Pd5SiSb in P4/mmm, #123 / r²SCAN / real part of the dielectric constant at a wavelength of 633 nm -5.9 / imaginary permittivity ε″ at 633 nm 18